DFT results

Compound  Space group  Theory  Theoretical min. direct gap (incl. SOC) [eV]
Tl<sub>2</sub>BaSe<sub>2</sub>  R-3m, no. 166  r²SCAN+rVV10  1.58
Cs<sub>2</sub>ZnBiH  P2<sub>1</sub>/m, no. 11  r²SCAN+rVV10  1.27
Tl<sub>6</sub>UO<sub>6</sub>  R-3, no. 148  r2SCAN meta-GGA  1.87
K<sub>2</sub>CaI<sub>2</sub>Br<sub>2</sub>  Immm, no. 71  r²SCAN+rVV10  3.41
Cs<sub>3</sub>TlIn<sub>2</sub>I<sub>6</sub>  C2/m, no. 12  r²SCAN+rVV10  2.59
CaInI<sub>2</sub>Br  P2<sub>1</sub>/m, no. 11  r²SCAN+rVV10  3.23
LiCaUN3  P21/m  r2SCAN meta-GGA  1.13
K3TaPoSe3  R3m  r²SCAN+rVV10  1.72